crystal & symmetry & functional & remark & result & measured \\
\hline
monoclinic Br$_2$Cl$_2$W & C2/m & HSE & - & max. abs. magnetic moment per W atom (within atomic spheres) 1.15 Bohr magnetons & - \\
CaV$_{2}$O$_{9}$P$_{2}$ & Pnma & HSE & - & max. abs. magnetic moment per V atom (within atomic spheres) 1.59 Bohr magnetons & - \\
RbTiF4 & P4/mbm & HSE & - & max. abs. magnetic moment per Ti atom (within atomic spheres) 0.70 Bohr magnetons & - \\
ErCu3O2(SeO3)2Cl francisite & - & HSE & 4f moments left out & max. abs. magnetic moment per Cu atom (within atomic spheres) 0.74 Bohr magnetons; max. abs. magnetic moment per O atom (within atomic spheres) 0.20 Bohr magnetons & - \\
Mn$_{3}$FeCr$_{2}$P$_{6}$O$_{24}$ & P1 & HSE & - & max. abs. magnetic moment per Fe atom (within atomic spheres) 3.98 Bohr magnetons; max. abs. magnetic moment per Mn atom (within atomic spheres) 3.28 Bohr magnetons; max. abs. magnetic moment per Cr atom (within atomic spheres) 2.50 Bohr magnetons & - \\
Cu$_{2}$LaO$_{4}$ & C2/c & HSE & - & max. abs. magnetic moment per Cu atom (within atomic spheres) 0.70 Bohr magnetons & - \\
MnSO4·H2O & C2/c & HSE & - & max. abs. magnetic moment per Mn atom (within atomic spheres) 4.26 Bohr magnetons & - \\
UAcLi$_{2}$F$_{8}$ & I$\bar{4}$ & HSE & - & max. abs. magnetic moment per U atom (within atomic spheres) 2.53 Bohr magnetons & - \\
Ba5InSe6 & C2/m & HSE & - & max. abs. magnetic moment per In atom (within atomic spheres) 0.29 Bohr magnetons & - \\
MgZnFe4O8 & R3m & HSE & - & max. abs. magnetic moment per Fe atom (within atomic spheres) 4.01 Bohr magnetons; max. abs. magnetic moment per O atom (within atomic spheres) 0.33 Bohr magnetons & - \\
Nb$_{2}$Ti$_{2}$Cu$_{3}$O$_{12}$ & C2/m & HSE & - & max. abs. magnetic moment per Cu atom (within atomic spheres) 0.74 Bohr magnetons & - \\
lithium copper fluorosulfate & C2/c & HSE & - & max. abs. magnetic moment per Cu atom (within atomic spheres) 0.80 Bohr magnetons & - \\
CoClF$_{2}$ & P$\bar{1}$ & HSE & - & max. abs. magnetic moment per Co atom (within atomic spheres) 2.65 Bohr magnetons & - \\
Ba$_{2}$FeB$_{2}$O$_{6}$ & P$\bar{1}$ & HSE & - & max. abs. magnetic moment per Fe atom (within atomic spheres) 3.45 Bohr magnetons & - \\
Cr$_{5}$O$_{12}$ & Pbcn & HSE & - & max. abs. magnetic moment per Cr atom (within atomic spheres) 2.38 Bohr magnetons & - \\
AgCa$_{2}$F$_{6}$ & P$\bar{1}$ & HSE & - & max. abs. magnetic moment per Ag atom (within atomic spheres) 0.64 Bohr magnetons & - \\
quadruple perovskite Fe$_{4}$Cu$_{3}$SmO$_{12}$ & - & HSE & 4f moments left out & max. abs. magnetic moment per Fe atom (within atomic spheres) 3.98 Bohr magnetons & - \\
SnFeRb$_{2}$Cl$_{6}$ & Immm & HSE & - & max. abs. magnetic moment per Fe atom (within atomic spheres) 3.58 Bohr magnetons & - \\
CuICl2 & P-1 & HSE & - & max. abs. magnetic moment per Cu atom (within atomic spheres) 0.64 Bohr magnetons; max. abs. magnetic moment per Cl atom (within atomic spheres) 0.14 Bohr magnetons & - \\
dicalcium ferrite & Ima2 & HSE & - & max. abs. magnetic moment per Fe atom (within atomic spheres) 3.92 Bohr magnetons; max. abs. magnetic moment per O atom (within atomic spheres) 0.12 Bohr magnetons & Ca2Fe2O5 (Pnma): ordered moment 4.5 μB (for Fe, 4.2 K) \\
SrFe$_{2}$Se$_{4}$O$_{12}$ & P2/m & HSE & - & max. abs. magnetic moment per Fe atom (within atomic spheres) 4.07 Bohr magnetons & - \\
Mn$_{3}$K$_{6}$Br$_{14}$ & P3 & HSE & - & max. abs. magnetic moment per Mn atom (within atomic spheres) 4.41 Bohr magnetons & - \\
BaCe$_{2}$AgS$_{5}$ & I4/mcm & HSE & HSE06 closes the semilocal gap, though in our runs on magnetic salts it nearly always widened so narrow a gap, so its electrons may have settled in another state & max. abs. magnetic moment per Ce atom (within atomic spheres) 0.81 Bohr magnetons; max. abs. magnetic moment per S atom (within atomic spheres) 0.12 Bohr magnetons & - \\
CrHP2O7·7H2O & P-1 & HSE & - & max. abs. magnetic moment per Cr atom (within atomic spheres) 2.45 Bohr magnetons & - \\
MnAg$_{2}$LiCl$_{6}$ & P1 & HSE & - & max. abs. magnetic moment per Mn atom (within atomic spheres) 4.43 Bohr magnetons; max. abs. magnetic moment per Ag atom (within atomic spheres) 0.39 Bohr magnetons; max. abs. magnetic moment per Cl atom (within atomic spheres) 0.13 Bohr magnetons & - \\
VMgP$_{2}$O$_{7}$ & P$\bar{1}$ & HSE & - & max. abs. magnetic moment per V atom (within atomic spheres) 2.22 Bohr magnetons & - \\
PaPdCsTe$_{3}$ & P2$_{1}$/m & HSE & - & max. abs. magnetic moment per Pa atom (within atomic spheres) 0.26 Bohr magnetons & - \\
VNbBa$_{2}$O$_{6}$ & I4/mmm & HSE & - & max. abs. magnetic moment per V atom (within atomic spheres) 1.51 Bohr magnetons & - \\
WInMnO$_{6}$ & P4$_{2}$nm & HSE & - & max. abs. magnetic moment per Mn atom (within atomic spheres) 3.39 Bohr magnetons & - \\
Cs$_{2}$O$_{2}$Cl & C2/m & HSE & - & max. abs. magnetic moment per O atom (within atomic spheres) 0.31 Bohr magnetons & - \\
Cr$_{3}$Co$_{2}$O$_{12}$ & Pbcn & HSE & - & max. abs. magnetic moment per Co atom (within atomic spheres) 3.03 Bohr magnetons; max. abs. magnetic moment per O atom (within atomic spheres) 0.17 Bohr magnetons & - \\
Ti$_{3}$KF$_{9}$ & C2 & HSE & - & max. abs. magnetic moment per Ti atom (within atomic spheres) 0.99 Bohr magnetons & - \\